First-principles data

At the GGA-PBE level, tetragonal In4P3As [#115] shows a cell volume of 216.6 Å³ and a number of atoms in the cell of 8. According to r²SCAN, monoclinic Ta5N3 [#15] has a unit cell volume (32 atoms) of 404.5 Å³ and a volume per atom of 12.64 Å³. According to rVV10, α-Zr [#194] has a volume of the conventional unit cell of 47.44 Å³ and a number of atoms in the cell of 2. At the r2SCAN+rVV10 level, NaCdPO4 [Fdd2] shows a volume of the unit cell (Z = 8) of 679.8 Å³. According to vdW-DF-C09, cubic HfNF [#216] has a unit cell volume of 135.2 Å³ and a number of formula units Z of 4. According to rVV10, ZrSiP2 [Pm] has a unit-cell volume of 69.90 Å³ and a number of formula units Z of 1. At the r²SCAN level, trigonal YTa2C3 [#164] shows a unit cell volume (Z = 1) of 74.46 Å³. According to HSE, tetragonal MgY2ScN [#123] has a volume of the unit cell (5 atoms) of 107.6 Å³ and a volume per atom of 21.53 Å³. At the GGA-PBEsol level, hexagonal Ti12In2GaSn [#187] shows a unit cell volume (Z = 1) of 272.1 Å³ and a volume per atom of 17.01 Å³. According to PET-OMAD-S+D3(BJ) (machine-learned potential), monoclinic HfZrS4 [#15] has a volume of the unit cell of 488.4 Å³ and a number of formula units Z of 4. According to r²SCAN, orthorhombic MgNb2O4 [#60] has a cell volume (Z = 4) of 312.2 Å³ and a volume per atom of 11.15 Å³. According to optB88-vdW, LiAsF6 [R-3] has a cell volume V (hexagonal axes, 24 atoms) of 262.1 Å³. At the r2SCAN+rVV10 level, orthorhombic Rb2MgGeCl6 [#38] shows a unit cell volume (20 atoms) of 533.2 Å³. At the r²SCAN level, cubic ZnNiCr4S8 [#216] shows a unit cell volume (56 atoms) of 980.6 Å³. At the PET-OMAD-S (machine-learned potential) level, CsCd4P3 [R-3m] shows a volume of the unit cell (hexagonal axes, Z = 3) of 606.7 Å³. According to SCAN, trigonal GaAlAs2 [#156] has a volume of the conventional unit cell (4 atoms) of 91.36 Å³. According to r2SCAN+rVV10, rhombohedral BaCaPtAl [#160] has a cell volume (hexagonal axes) of 392.3 Å³, a number of atoms in the cell of 12 and a volume per atom of 32.69 Å³. At the r2SCAN+rVV10 level, MgSe2O5 [Pbcn] shows a conventional cell volume of 420.8 Å³ and a number of formula units Z of 4. At the r²SCAN level, KLaGeS4 [P21] shows a conventional cell volume (14 atoms) of 380.1 Å³. At the r2SCAN+rVV10 level, orthorhombic Ca2Ge shows a volume of the conventional unit cell of 329.2 Å³ and a number of formula units Z of 4. At the r²SCAN level, MoCo [P21/m] shows a cell volume (8 atoms) of 107.5 Å³ and a volume per atom of 13.44 Å³. According to r2SCAN+rVV10, rhombohedral Ba2CuO2F [#166] has a unit cell volume (hexagonal axes, Z = 3) of 378.2 Å³. At the LDA level, orthorhombic PbSiGe2 [#25] shows a unit cell volume (Z = 1) of 101.2 Å³. At the r²SCAN level, orthorhombic Y2ThSiON4 [#36] shows a cell volume (36 atoms) of 545.8 Å³ and a volume per atom of 15.16 Å³. According to r²SCAN, rhombohedral NbTaCSi [#160] has a cell volume (hexagonal axes, Z = 3) of 169.5 Å³. According to r²SCAN, orthorhombic Ce3Zn11 [#71] has a conventional cell volume (Z = 2) of 517.4 Å³. At the GGA-PBE level, tetragonal TaMo5 [#123] shows a conventional cell volume (Z = 1) of 96.99 Å³. According to GGA-PBE, hexagonal Mg7FeRh3Cu3 [#194] has a cell volume V (28 atoms) of 467.9 Å³ and a volume per atom of 16.71 Å³. According to SevenNet-l3i5 (machine-learned potential), tetragonal Cu2PSe4 [#121] has a cell volume V (14 atoms) of 332.0 Å³. According to GGA-PBEsol, monoclinic ScCu2InO4 [#12] has a volume of the unit cell of 211.1 Å³, a number of atoms in the cell of 16 and a volume per atom of 13.19 Å³. According to HSE, low cristobalite (SiO2) has a unit cell volume (12 atoms) of 182.6 Å³. At the GGA-PBEsol level, tetragonal GeGa2Te4 [#119] shows a unit cell volume of 370.5 Å³ and a number of atoms in the cell of 14.